DFT results

MgPt3In2 intermetallic (space group P-3m1, trigonal) was studied in r²SCAN+SOC, where its density of states within about 0.2 eV of the Fermi level equals 0.358 states/eV per atom.
Mg2Sc2Au4B (magnesium scandium gold boride) (space group I4/mmm, tetragonal) was studied in PET-OMat-S (machine-learned potential) (remark: doubtful: the cell is unstable against strain in DFT), where its elastic constant C11 equals 93.35 GPa, its elastic constant C12 equals 98.31 GPa, its elastic constant C13 equals 71.96 GPa, its elastic constant C33 equals 143.1 GPa and its elastic constant C44 equals 12.45 GPa.
Within r²SCAN, Cu5Sc5O13 (copper scandium oxide) (space group P1, triclinic) is found to have an electrons per atom (filled shells, Cu 3d) of 9.2, a band centre from the valence band top (filled shells, Cu 3d) of -3.09 eV, an electrons per atom (filled shells, Sc 3d) of 1.2, a band centre from the valence band top (filled shells, Sc 3d) of -4.03 eV, an electrons per atom (filled shells, O 2p) of 5.0 and a band centre from the valence band top (filled shells, O 2p) of -3.85 eV.
Within r²SCAN, Ta3AlC2 MAX phase is found to have an electron phonon coupling lambda of 0.08, a three lowest branches share of lambda of 21 %, a superconducting temperature of 0.00 K, a superconducting temperature anisotropic of 0.00 K, a Sommerfeld coefficient with phonon enhancement of 0.97 mJ/(K² mol of formula units) and a states of both spins at Fermi level of 0.06 per eV per atom.
Within r²SCAN, Sc2MoO6 (space group P42/mnm) is found to have a rms displacement along one axis at 0 K (Sc) of 0.044 Å, a rms displacement along one axis at 0 K (Mo) of 0.033 Å and a rms displacement along one axis at 0 K (O) of 0.056 Å.
Within HSE06 with spin–orbit coupling, the AlAs1−xPx (x = 0.8125)/InxGa1−xP (x = 0.0625) heterojunction, pseudomorphic on Al0.375Ga0.625P(001) is found to have an electron barrier from the first layer into the second of 0.591 eV, a hole barrier from the first layer into the second of -0.458 eV, a computed first layer's gap of 2.050 eV and a computed second layer's gap of 2.183 eV.
FeAlN2 (iron aluminum nitride) (space group Pna2_1, orthorhombic) was studied in r²SCAN, where its magnetic moment equals 0.0 μB/atom.
Within r²SCAN, LuNiSn4 (space group Cmmm) is found to have a resistivity times mean free path along worst axis of 51.6 ×10⁻¹⁶ Ω m².
Within r²SCAN+rVV10, P63mc GaN(10-10) on Pbca HfO2(001), fit 2 is found to have a work of separation of 1.71 J/m², a shortest distance across of 1.90 Å and an interface dipole of -0.326 eV.
NaGaAs (sodium gallium arsenide) (space group C2/m, monoclinic) ([001]–[010] shear strain: +2.25%) was studied in GGA-PBEsol (remark: doubtful: the gap is so narrow that the bands may be crossed or inverted), where its computed smallest direct gap equals 0.336 eV.
Within r²SCAN, LaGd2Mg3Ir3 intermetallic (space group Amm2, orthorhombic) is found to have a volume of 21 Å³/atom.
Within r²SCAN, VRu2Pd (space group P4/mmm) is found to have a magnetic moment of 0.0 μB/atom.
Within r²SCAN, a random alloy of ZnS1−xOx (x = 0.067) (space group P6_3mc, hexagonal) is found to have a mixing energy of 21.5 meV/atom, an interaction parameter of 0.692 eV per shared site, a density of 4.22 g/cm³ and a volume above Vegard's law of -0.1 %.
The (110) surface of michenerite (BiPdTe) (terminated by Bi over BiPd2Te) was studied in r²SCAN+rVV10, where its outer atoms move out from slab middle (Bi) equals -0.22 Å.
Co7Pt6 (space group R-3m) was studied in r²SCAN, where its mean Bader charge (Co) equals 0.38 e and its mean Bader charge (Pt) equals -0.44 e.
Within r²SCAN+D3(BJ), Ba2 Br1 In1 O3 (space group P4/nmm, tetragonal) (+2% (001) biaxial strain, out-of-plane dimension fixed) is found to have a lowest optical phonon at the zone centre (negative if imaginary) of 37.40 cm⁻¹, a mean electronic relative permittivity of 3.984 and a long-wavelength refractive index (mean over directions) of 1.996.
Within r²SCAN+rVV10, the (111) surface of BaSr3S4 (barium strontium sulfide) (space group P4/mmm, tetragonal) (terminated by BaS over SrS and, on the other side, terminated by SrS over SrS and SrS) is found to have a mean surface energy of 0.64 J/m², a filled surface states above valence top of 0.39 eV and a mean tensile surface stress averaged over directions of 0.5 N/m.
Within r²SCAN+rVV10, a (105)-oriented Ag2 Hg1 Se4 Si1 surface (space group I-42m, tetragonal) is found to have a surface energy of 0.5 J/m2.
SrIrV2O8 (strontium iridium vanadium oxide) (space group P-3m1, trigonal) was studied in r²SCAN, where its largest spin moment within a sphere equals 0.42 μB.
Within HSE, Be1 Cu2 S4 Si1 (space group I-4, tetragonal) (elements: metals) is found to have an energy of the cheapest swap of two unlike atoms of 0.70 eV.
Within HSE, Ag1 As1 Ba1 S4 (space group I-4, tetragonal) is found to have a computed least direct gap of 2.63 eV and a computed band gap with spin-orbit coupling of 2.59 eV.
Ca2 Fe3 Mn5 O24 Sr6 (space group P2, monoclinic) was studied in r²SCAN+U, where its computed band gap equals 0.0 eV.
Within r²SCAN, La3Rh2Ag2Si4 (space group Immm) is found to have a unscreened plasma energy of free electrons of 3.13 eV, a least unscreened plasma energy over polarisations of 2.97 eV, a lowest plasmon of 13.89 eV, a sunlight absorbed by an opaque piece of 50 %, a daylight through a 10 nm film of 33 % and a width of hyperbolic range of 0.00 eV.
δ-U2Ti was studied in r²SCAN, where its density equals 16.00 g/cm³, its energy above competing phases equals -99 meV/atom, its cohesive energy equals 5.30 eV/atom and its states at Fermi level equals 1.39 per eV per atom. In the lab, U2Ti (P6/mmm) shows a density of 15.2 g/cm³.
Within r²SCAN with spin–orbit coupling, electrons in Au1 Ba1 La1 Se1 Te2 (space group Cmcm, orthorhombic) (remark: The undoped crystal's own electrons and holes change the coefficient by 10 μV/K or more up to 10¹⁸ per cm³ at 900 K, and the second set's often at heavier doping and lower temperature too. Those values hang on the gap, and on giving electrons and holes the same relaxation time. r2SCAN usually makes a gap too narrow. HSE06 gives these bands a gap of 1.31 eV) is found to have a highest power factor over relaxation time (300 K) of 5.7 ×10¹⁰ W/(m K² s), a highest power factor over relaxation time (600 K) of 17 ×10¹⁰ W/(m K² s) and a highest power factor over relaxation time (900 K) of 29 ×10¹⁰ W/(m K² s).
Sc3Ge2 (space group Pmma) was studied in r²SCAN, where its formation energy equals -0.8 eV/atom.
Within r²SCAN, CdIn2SiAs4 (space group I-42m) is found to have a band edge's slope at 300 K (conduction edge at a fixed lattice) of -0.07 meV/K, a band edge's zero point shift (conduction edge at a fixed lattice) of -11 meV and a band edge's shift at 300 K (conduction edge at a fixed lattice) of -26 meV.
Ag3Mg2In3S8 (silver magnesium indium sulfide) (space group R-3m, rhombohedral) was studied in r²SCAN, where its bulk modulus equals 79 GPa.
Within r²SCAN, SrAg5Ge2 (strontium silver germanide) (space group Immm, orthorhombic) is found to have a reflectance (450 nm) of 42 %, a reflectance (550 nm) of 52 %, a reflectance (633 nm) of 58 % and a reflectance (650 nm) of 58 %.
Al4PAs3 (space group Pmm2) was studied in GGA-PBEsol, where its lowest optical phonon at the zone centre (negative if imaginary) equals 84.38 cm⁻¹, its mean electronic relative permittivity equals 9.198, its mean lattice thermal conductivity at 300 K equals 42.44 W/(m K), its mean lattice thermal conductivity at 300 K with a single isotope of each element equals 42.44 W/(m K) and its long-wavelength refractive index (mean over directions) equals 3.033.
Within r²SCAN+rVV10, monoclinic CuAl(11-2) grown on orthorhombic K2PtS2(011) is found to have a shortest distance across of 2.28 Å and an interface dipole of 2.36 eV.
Within r²SCAN with spin–orbit coupling, Te2Se (space group P63mc) (remark: The undoped crystal's own electrons and holes change the coefficient by 10 μV/K or more up to 10¹⁹ per cm³ at 600 K and up to 10²⁰ at 900 K, and the second set's often at heavier doping and lower temperature too. Those values, of which some even have their sign reversed, hang on the gap, and on giving electrons and holes the same relaxation time. r2SCAN usually makes a gap too narrow. HSE06 gives these bands a gap of 0.41 eV) is found to have a undoped conductivity over relaxation time (a, 300 K) of 0.0070 ×10¹⁸ per Ω m s, a undoped conductivity over relaxation time (a, 600 K) of 0.44 ×10¹⁸ per Ω m s, a undoped conductivity over relaxation time (a, 900 K) of 2.2 ×10¹⁸ per Ω m s, a undoped conductivity over relaxation time (c, 300 K) of 0.0043 ×10¹⁸ per Ω m s, a undoped conductivity over relaxation time (c, 600 K) of 0.23 ×10¹⁸ per Ω m s and a undoped conductivity over relaxation time (c, 900 K) of 1.2 ×10¹⁸ per Ω m s.